DFT results

According to r²SCAN+U, O7 P2 U1 in P1, No. 1 has a bulk modulus K of 43 GPa.

At the r²SCAN+U level, Fe2 Ga1 O4 in C2/c, No. 15 shows a bulk modulus K of 197 GPa.

At the r2SCAN level, LaScIr4 in F-43m shows a bulk modulus K of 205 GPa.

At the r2SCAN level, YCu2AlGe in I4mm shows a bulk modulus K of 105 GPa.

According to r²SCAN+U, B1 Ga1 Ni1 O4 in Cmcm, No. 63 has a bulk modulus K of 202 GPa.

At the r2SCAN level, HfTiNbPb in P4mm shows a bulk modulus K of 120 GPa.

According to r²SCAN+U, Au1 O6 V2 in P-1, No. 2 has a bulk modulus K of 43 GPa.

According to r²SCAN+rVV10, Mg3 S4 Zn1 in P-43m, No. 215 has a bulk modulus K of 65 GPa.

According to r2SCAN, Al5 Er6 Ni1 O18 in P-1, No. 2 has a bulk modulus K of 215 GPa.

According to PET-OMat-S (machine-learned potential), Al1 Cu2 In1 V2 in P4mm, No. 99 (superlattice period 1 + 1) has a bulk modulus K of 126 GPa.

According to r²SCAN+rVV10, Cs4TlBr5 in I4 has a bulk modulus K of 14 GPa.

According to r2SCAN, Ca1 In1 La1 in P63/mmc, No. 194 has a bulk modulus K of 40 GPa.

At the rev-vdW-DF2 level, KF in Fm-3m shows a bulk modulus K of 33 GPa. Experiment gives it a bulk modulus of 30.5 GPa.

At the optB88-vdW level, Ba1 S3 Sc2 in P-3m1, No. 164 shows a bulk modulus K of 77 GPa.

At the PBE0 level, L12 Ni3Al shows a bulk modulus K of 186 GPa. Experimentally, it has a bulk modulus of 179 GPa (from single-crystal elastic moduli).

At the r2SCAN level, Al2 Ca2 O5 in Fmmm, No. 69 shows a bulk modulus K of 147 GPa.

According to HSE06, Al4 Co1 Ir2 in R-3m, No. 166 has a bulk modulus K of 187 GPa.

At the r2SCAN level, PbTeO3 in P41 shows a bulk modulus K of 36 GPa.

At the r2SCAN level, Cu9 La2 Mn3 P7 in P-6, No. 174 shows a bulk modulus K of 113 GPa.

According to r2SCAN, Ag2 Be1 Ge1 Se4 in I-4, No. 82 has a bulk modulus K of 59 GPa.

At the r²SCAN+rVV10 level, Mg3CdS4 in P-4m2 shows a bulk modulus K of 61 GPa.

At the r2SCAN level, Al2 Ba3 N4 in C2/c, No. 15 shows a bulk modulus K of 79 GPa.

At the r2SCAN level, Au4 Hf1 Sc1 in C2/m, No. 12 shows a bulk modulus K of 152 GPa.

According to PBEsol, As1 Ga2 In2 N3 in Cm, No. 8 has a bulk modulus K of 107 GPa.